First-principles data

| Formula | Symmetry | System | Method | Number of singly occupied orbitals in the 0 charge state | Number of singly occupied orbitals in the -1 charge state | Number of singly occupied orbitals in the -2 charge state |
|---|---|---|---|---|---|---|
| Mg2GeO4 | Imma | magnesium-on-germanium antisite defect (MgGe) | r2SCAN with HSE06 band edges | 2 | 1 | 0.00 |